Crystal  Symmetry  Theory  E_hull [meV/atom]  Cohesive energy per atom [eV per atom]  N(EF) [per eV per atom]  Unenhanced Sommerfeld coefficient γ [mJ/(mol K²)]  Density ρ [g/cm³]  Spin-orbit-corrected formation energy per atom [eV per atom]
W5Mo7  P2/m  r2SCAN  7  6.60  0.51  14.3  13.97  0.008
Th2AuSi3  P-6m2  r2SCAN  0.0  5.69  0.36  5.16  9.69  -0.824